DFT results

Formula  Symmetry  Method  Result
MgO4Ti2  No. 88  HSE06  calculated smallest direct band-gap energy E_g,dir 1.78 eV
F4SnZn  No. 15  r²SCAN  calculated smallest direct band-gap energy E_g,dir 3.68 eV; calculated band gap including spin-orbit coupling 3.34 eV
Al7O3(PO4)5  C2  HSE06  calculated smallest direct band-gap energy E_g,dir 6.97 eV
Mn4NiO8  No. 12  r2SCAN+U  calculated smallest direct band-gap energy E_g,dir 1.64 eV